| compound | space group | method | magnetic moment per formula unit [μB] |
|---|---|---|---|
| CuCoSe₂ | I4̄2d | r²SCAN+rVV10 | 0.00 |
| W₂₀AlSi₉ | I422 | DFT (r2SCAN) | 0.00 |